First-principles data

With r²SCAN, we obtain for intermetallic NiAl5 (C2/m) a min. optical phonon freq. at Γ (imag. as negative) of 124.6 cm-1, a directionally averaged linear coefficient of thermal expansion (CTE) at 300 K of 15.96 ×10⁻⁶ K⁻¹, a Grüneisen γ(300 K) of 2.115, an isobaric heat capacity at 300 K of 139.14 J/(mol K) and a S at 298.15 K of 157.92 J/(mol K).

Calculations on CaCuIn5 (P4/mmm) with r²SCAN yield an energy above the convex hull of 34 meV per atom, a cohesive energy (E_coh) of 2.82 eV per atom, a D(E_F) of 0.38 per eV per atom, a bare Sommerfeld coefficient of 6.30 mJ/(mol K²) and a volumetric mass density of 6.81 g/cm3.

Calculations on amorphous Fe0.65Ge0.35 alloy with r²SCAN (remark: a learned potential made the glass) yield a S_vib at T = 300 K of 3.91 k_B per atom and a zero-point vibrational energy (ZPVE) of 33.0 meV per atom.

Calculations on intermetallic YMg14Ti (Pm) with r²SCAN yield an energy above the convex hull of 53 meV per atom, a cohesive energy (E_coh) of 2.02 eV per atom, a D(E_F) of 0.38 per eV per atom, a bare Sommerfeld coefficient of 14.4 mJ/(mol K²) and a volumetric mass density of 2.16 g/cm3.

With r²SCAN, we obtain for cubic ZnO2 a S_vib(50 K) of 2.4 J/(mol K), a S_vib(100 K) of 12.3 J/(mol K), a S_vib(200 K) of 36.3 J/(mol K), a S_vib(298 K) of 57.3 J/(mol K), a S_vib(600 K) of 102.3 J/(mol K) and a S_vib(1000 K) of 138.6 J/(mol K).

With r²SCAN+rVV10, we obtain for Ba3CrS5 (P63/mcm) an energy above the convex hull of 48 meV per atom, a cohesive energy (E_coh) of 4.77 eV per atom, a D(E_F) of 0.06 per eV per atom, a bare Sommerfeld coefficient of 1.35 mJ/(mol K²) and a volumetric mass density of 4.72 g/cm3.

Calculations on intermetallic HfTa2Ga (Cmcm) with r²SCAN yield an energy above the convex hull of 75 meV per atom, a cohesive energy (E_coh) of 6.54 eV per atom, a D(E_F) of 0.83 per eV per atom, a bare Sommerfeld coefficient of 7.84 mJ/(mol K²), a volumetric mass density of 13.67 g/cm3 and an E_form (SOC) of -0.266 eV per atom.

With r²SCAN+rVV10, we obtain for silver lead ruthenium bromide (Ag2PbRuBr8) (P2/m) an energy above the convex hull of 18 meV per atom, a cohesive energy (E_coh) of 2.87 eV per atom, a D(E_F) of 0.30 per eV per atom, a bare Sommerfeld coefficient of 8.4 mJ/(mol K²), a volumetric mass density of 5.73 g/cm3 and an E_form (SOC) of -0.515 eV per atom.

With r²SCAN, we obtain for Na2IrN (P-3m1) an energy above the convex hull of 0.0 meV per atom, a cohesive energy (E_coh) of 3.72 eV per atom, a D(E_F) of 0.18 per eV per atom, a bare Sommerfeld coefficient of 1.68 mJ/(mol K²), a volumetric mass density of 5.96 g/cm3 and an E_form (SOC) of -0.189 eV per atom.

Calculations on cementite-type Ni3C with r²SCAN yield an energy above the convex hull of 111 meV per atom, a cohesive energy (E_coh) of 5.28 eV per atom, a D(E_F) of 0.57 per eV per atom, a bare Sommerfeld coefficient of 5.36 mJ/(mol K²) and a volumetric mass density of 8.60 g/cm3. In experiments on Ni3C (R-3c), the density is 7.96 g/cm³ (pycnometer).

With r²SCAN, we obtain for Rh2PdSb (P4/mmm) an energy above the convex hull of 81 meV per atom, a cohesive energy (E_coh) of 4.65 eV per atom, a D(E_F) of 0.81 per eV per atom, a bare Sommerfeld coefficient of 7.64 mJ/(mol K²), a volumetric mass density of 11.67 g/cm3 and an E_form (SOC) of -0.259 eV per atom.

With PBEsol+DMFT, we obtain for a two-dimensional crystal of manganese vanadium sulfide (MnV2S6) (C2/m) (2L) a γ of 29.358 mJ/(mol K²).

With r²SCAN, we obtain for lutetium tin carbide (Lu3SnC) (Pm-3m) an energy above the convex hull of 0.0 meV per atom, a cohesive energy (E_coh) of 5.54 eV per atom, a D(E_F) of 0.40 per eV per atom, a bare Sommerfeld coefficient of 4.75 mJ/(mol K²), a volumetric mass density of 10.31 g/cm3 and an E_form (SOC) of -0.772 eV per atom.

With r²SCAN, we obtain for HfRuSb (F-43m) an energy above the convex hull of 58 meV per atom, a cohesive energy (E_coh) of 5.67 eV per atom, a D(E_F) of 1.12 per eV per atom, a bare Sommerfeld coefficient of 7.95 mJ/(mol K²), a volumetric mass density of 10.75 g/cm3 and an E_form (SOC) of -0.600 eV per atom.

With r²SCAN, we obtain for intermetallic ZrNiPd2 (P4/mmm) an energy above the convex hull of 71 meV per atom, a cohesive energy (E_coh) of 5.28 eV per atom, a D(E_F) of 0.24 per eV per atom, a bare Sommerfeld coefficient of 2.28 mJ/(mol K²) and a volumetric mass density of 10.04 g/cm3.

With r²SCAN+rVV10, we obtain for a-(In2O3)0.477(SiO2)0.328(Ga2O3)0.086(WO3)0.109 (remark: a learned potential made the glass) a S_vib at T = 300 K of 2.41 k_B per atom and a zero-point vibrational energy (ZPVE) of 73.0 meV per atom.

Calculations on Nb7B4C4 (Immm) with r²SCAN yield an energy above the convex hull of 0.0 meV per atom, a cohesive energy (E_coh) of 7.44 eV per atom, a D(E_F) of 0.19 per eV per atom, a bare Sommerfeld coefficient of 6.9 mJ/(mol K²) and a volumetric mass density of 7.51 g/cm3.

With r²SCAN, we obtain for intermetallic Ba2MgZn4In3 (P-4m2) an energy above the convex hull of 68 meV per atom, a cohesive energy (E_coh) of 2.23 eV per atom, a D(E_F) of 0.49 per eV per atom, a bare Sommerfeld coefficient of 11.5 mJ/(mol K²) and a volumetric mass density of 5.88 g/cm3.

With r²SCAN, we obtain for intermetallic Nb13Rh3 (Amm2) an energy above the convex hull of 43 meV per atom, a cohesive energy (E_coh) of 6.45 eV per atom, a D(E_F) of 0.75 per eV per atom, a bare Sommerfeld coefficient of 28.3 mJ/(mol K²) and a volumetric mass density of 9.17 g/cm3.

Calculations on lanthanum cobalt ruthenium germanide (La2CoRuGe2) (P-4m2) with r²SCAN yield an energy above the convex hull of 66 meV per atom, a cohesive energy (E_coh) of 5.08 eV per atom, a D(E_F) of 0.47 per eV per atom, a bare Sommerfeld coefficient of 6.66 mJ/(mol K²) and a volumetric mass density of 7.57 g/cm3.

With r²SCAN, we obtain for potassium nickel manganese sulfide (K2NiMnS4) (Fddd) an energy above the convex hull of 53 meV per atom, a cohesive energy (E_coh) of 3.64 eV per atom, a D(E_F) of 0.34 per eV per atom, a bare Sommerfeld coefficient of 6.48 mJ/(mol K²) and a volumetric mass density of 2.73 g/cm3.

With r²SCAN, we obtain for chromium palladium phosphide (Cr3PdP4) (Pm) an energy above the convex hull of 80 meV per atom, a cohesive energy (E_coh) of 3.99 eV per atom, a D(E_F) of 0.57 per eV per atom, a bare Sommerfeld coefficient of 10.72 mJ/(mol K²) and a volumetric mass density of 5.73 g/cm3.

Calculations on intermetallic HfZrAuZn (Amm2) with r²SCAN yield an energy above the convex hull of 71 meV per atom, a cohesive energy (E_coh) of 4.63 eV per atom, a D(E_F) of 0.83 per eV per atom, a bare Sommerfeld coefficient of 7.84 mJ/(mol K²), a volumetric mass density of 11.49 g/cm3 and an E_form (SOC) of -0.420 eV per atom.

Calculations on a-Ti0.61Zr0.39O2 with r²SCAN+rVV10 (remark: a learned potential made the glass) yield a S_vib at T = 300 K of 2.12 k_B per atom and a zero-point vibrational energy (ZPVE) of 72.4 meV per atom.

With r²SCAN, we obtain for intermetallic RhIr2Ga8 (C2/m) an energy above the convex hull of 113 meV per atom, a cohesive energy (E_coh) of 4.19 eV per atom, a D(E_F) of 0.24 per eV per atom, a bare Sommerfeld coefficient of 6.1 mJ/(mol K²), a volumetric mass density of 9.57 g/cm3 and an E_form (SOC) of -0.333 eV per atom.

Calculations on intermetallic La5MgIn4 (P4/mmm) with r²SCAN yield an energy above the convex hull of 43 meV per atom, a cohesive energy (E_coh) of 3.63 eV per atom, a D(E_F) of 0.75 per eV per atom, a bare Sommerfeld coefficient of 17.8 mJ/(mol K²) and a volumetric mass density of 6.27 g/cm3.

With r²SCAN, we obtain for scandium gallium oxide (Sc4Ga2O) (P21/m) an energy above the convex hull of 83 meV per atom, a cohesive energy (E_coh) of 4.82 eV per atom, a D(E_F) of 0.31 per eV per atom, a bare Sommerfeld coefficient of 5.11 mJ/(mol K²) and a volumetric mass density of 4.11 g/cm3.

Calculations on intermetallic Sr2Ir5Ga4 (Fmmm) with r²SCAN yield an energy above the convex hull of 62 meV per atom, a cohesive energy (E_coh) of 5.15 eV per atom, a D(E_F) of 0.57 per eV per atom, a bare Sommerfeld coefficient of 14.9 mJ/(mol K²), a volumetric mass density of 11.26 g/cm3 and an E_form (SOC) of -0.534 eV per atom.

With PBEsol, we obtain for SrZn2N2 (P-3m1) a min. optical phonon freq. at Γ (imag. as negative) of 129.2 cm-1, a directionally averaged linear coefficient of thermal expansion (CTE) at 300 K of 12.02 ×10⁻⁶ K⁻¹, a linear thermal expansivity normal to the c-axis at 300 K of 10.95 ×10⁻⁶ K⁻¹, a c-axis coefficient of thermal expansion (CTE) at 300 K of 14.16 ×10⁻⁶ K⁻¹, a Grüneisen γ(300 K) of 1.641 and an isobaric heat capacity at 300 K of 108.95 J/(mol K).

Calculations on InBPAs (P3m1) with PET-OMAD-S (machine-learned potential) yield a S at 298.15 K of 102.12 J/(mol K).

With harmonic phonons (r²SCAN+U, with PBEsol+U's Born charges), we obtain for MnTe2O5 (P42/nbc) a vibrational entropy at 298 K (r2SCAN+U) of 188.8 J/(mol K), a harmonic isochoric heat capacity at 298 K from r2SCAN with a Hubbard U correction of 157.6 J/(mol K), a lowest phonon frequency at cell-doubling wave vectors (r2SCAN+U, negative if imaginary) of 23 cm-1, a r2SCAN+U top-to-bottom frequency ratio of the first phonon gap (1 if gapless) of 1.15, a highest Γ-point phonon frequency without LO-TO splitting (r2SCAN+U) of 769 cm-1 and a r2SCAN+U most negative phonon frequency (0 if no imaginary modes) of 0 cm-1.

Calculations on Sr6Te5Se (C2/m) with r²SCAN+rVV10 yield a heat capacity C_v at 50 K of 157 J/(mol K), a heat capacity C_v at 100 K of 250 J/(mol K), a heat capacity C_v at 200 K of 286 J/(mol K), a heat capacity C_v at 298 K of 293 J/(mol K), a heat capacity C_v at 600 K of 298 J/(mol K) and a heat capacity C_v at 1000 K of 299 J/(mol K).